Computed values

With DFT-r2SCAN, we obtain for Al<sub>6</sub>Ca<sub>5</sub>O<sub>14</sub> [Cmc2<sub>1</sub>, #36] a unit cell volume of 1272 Å³ and a number of atoms in the cell of 100. Calculations on TiCu2 [P6/mmm] with DFT-PBEsol yield a unit cell volume of 38.29 Å³ and a number of atoms in the cell of 3. Calculations on Ba<sub>2</sub>O<sub>6</sub>SnZr [Fm-3m, #225] with DFT-r2SCAN yield a unit cell volume of 578.8 Å³, a number of formula units Z of 4 and a volume per atom of 14.47 Å³. With DFT-PBEsol, we obtain for Ag<sub>4</sub>InPt [P-6m2, #187] a unit cell volume (Z = 1) of 103.5 Å³ and a volume per atom of 17.25 Å³. With DFT (LDA), we obtain for arsenopyrite-type RuSSb a unit cell volume (Z = 4) of 211.9 Å³. Calculations on Al<sub>2</sub>MoNi<sub>3</sub> [P4/mmm, #123] with BEEF-vdW yield a unit cell volume of 75.18 Å³, a number of atoms in the cell of 6 and a volume per atom of 12.53 Å³. Calculations on ordered W<sub>0.5</sub>Mo<sub>0.5</sub>S<sub>0.5</sub>Te<sub>1.25</sub>Se<sub>0.25</sub> [Cm, #8] with rev-vdW-DF2 yield a unit cell volume of 563.4 Å³, a number of atoms in the cell of 24 and a volume per atom of 23.47 Å³. Calculations on GaAl6P4As3 [R3m] with DFT-PBEsol yield a unit cell volume (hexagonal axes) of 898.6 Å³, a number of atoms in the cell of 42 and a volume per atom of 21.39 Å³. With DFT-r2SCAN, we obtain for Cu<sub>3</sub>Te<sub>2</sub> [P4mm, #99] a unit cell volume of 98.05 Å³, a number of atoms in the cell of 5 and a volume per atom of 19.61 Å³. Calculations on NbCuCo [P63/mmc] with AM05 yield a unit cell volume of 78.36 Å³ and a number of atoms in the cell of 6. Calculations on Rh2Pd3 [R-3m] with DFT-r2SCAN yield a unit cell volume (hexagonal axes) of 217.2 Å³ and a number of atoms in the cell of 15. With DFT (LDA), we obtain for SSeTi<sub>2</sub> [Pmm2, #25] a unit cell volume of 60.31 Å³ and a number of formula units Z of 1. Calculations on ZnHf4S8 [F-43m] with r2SCAN+rVV10 yield a unit cell volume (52 atoms) of 1095 Å³. With r2SCAN+rVV10, we obtain for Bi<sub>2</sub>Ge<sub>3</sub>Se<sub>6</sub> [R3m, #160] a unit cell volume (hexagonal axes) of 847.4 Å³ and a number of atoms in the cell of 33. Calculations on CsThTe2Br [P21/m] with r2SCAN+rVV10 yield a unit cell volume (Z = 2) of 432.0 Å³ and a volume per atom of 43.20 Å³. With AM05, we obtain for CNZr<sub>2</sub> [P4/mmm, #123] a unit cell volume (4 atoms) of 49.16 Å³. Calculations on Li<sub>4</sub>Mn<sub>5</sub>O<sub>16</sub>Ti<sub>3</sub> [Cm, #8] with PBE+U yield a unit cell volume (56 atoms) of 590.2 Å³. With DFT-PBEsol, we obtain for ordered Ga<sub>0.5</sub>Al<sub>0.5</sub>P<sub>0.5</sub>Sb<sub>0.5</sub> [R3m, #160] a unit cell volume (hexagonal axes, 12 atoms) of 291.3 Å³. Calculations on Cu<sub>5</sub>Si [R32, #155] with DFT-r2SCAN yield a unit cell volume (hexagonal axes, Z = 3) of 207.2 Å³ and a volume per atom of 11.51 Å³. With PET-OMAD-S (machine-learned potential), we obtain for BCP<sub>2</sub>Ru<sub>4</sub>Y<sub>2</sub> [C2/m, #12] a unit cell volume of 288.7 Å³ and a number of atoms in the cell of 20. With DFT-r2SCAN, we obtain for InNb [R-3m, #166] a unit cell volume (hexagonal axes) of 375.4 Å³ and a number of atoms in the cell of 18. Calculations on GaMg<sub>6</sub>Sn<sub>2</sub> [P-62m, #189] with OFR2 yield a unit cell volume of 196.8 Å³, a number of formula units Z of 1 and a volume per atom of 21.87 Å³. Calculations on LaCoSb3 [C2/m] with MACE-MPA-0 (machine-learned potential) yield a unit cell volume of 501.7 Å³ and a number of formula units Z of 4. With DFT-PBEsol, we obtain for ordered KBaAs<sub>0.5</sub>P<sub>0.5</sub> [P-4m2, #115] a unit cell volume of 221.3 Å³, a number of atoms in the cell of 6 and a volume per atom of 36.88 Å³. With DFT (LDA), we obtain for La<sub>2</sub>Pt [I4/mcm, #140] a unit cell volume (12 atoms) of 324.8 Å³. With DFT-PBE, we obtain for HfO<sub>8</sub>SiZr<sub>2</sub> [C222, #21] a unit cell volume (24 atoms) of 310.6 Å³. With r2SCAN+rVV10, we obtain for Li2CN2 [I4/mmm] a unit cell volume (Z = 2) of 115.0 Å³ and a volume per atom of 11.50 Å³. With DFT-r2SCAN, we obtain for Cu<sub>12</sub>MnZn<sub>3</sub> [P4/mmm, #123] a unit cell volume (Z = 1) of 192.3 Å³. With DFT-r2SCAN, we obtain for AgCoSc<sub>4</sub> [F-43m, #216] a unit cell volume of 1904 Å³, a number of atoms in the cell of 96 and a volume per atom of 19.83 Å³. Calculations on AuFe<sub>2</sub>Ga [Fm-3m, #225] with SevenNet-l3i5 (machine-learned potential) yield a unit cell volume of 228.2 Å³ and a number of atoms in the cell of 16. With r2SCAN0, we obtain for Ba<sub>2</sub>CuO<sub>6</sub>Te [C2/m, #12] a unit cell volume of 556.4 Å³ and a number of atoms in the cell of 40. Calculations on Ga<sub>2</sub>HgNiSr [P4/mmm, #123] with DFT-r2SCAN yield a unit cell volume (5 atoms) of 108.4 Å³ and a volume per atom of 21.68 Å³.